Calculated properties

crystal & symmetry & system & functional & binding energy Eb (isolated defects minus complex) for Si_N^{••} + Ti_Si^{×} → (Si_N–Ti_Si)^{••} [eV] & binding energy Eb (isolated defects minus complex) for Si_N^{•} + Ti_Si^{×} → (Si_N–Ti_Si)^{•} [eV] & binding energy Eb (isolated defects minus complex) for Si_N^{•} + Ti_Si′ → (Si_N–Ti_Si)^{×} [eV] & binding energy Eb (isolated defects minus complex) for Si_N′ + Ti_Si′ → (Si_N–Ti_Si)′′ [eV] \\
\hline
β-Si3N4 & P63/m & Si on N's site next to Ti on Si's site & PBE0 & 1.90 & 0.38 & 1.36 & -0.22 \\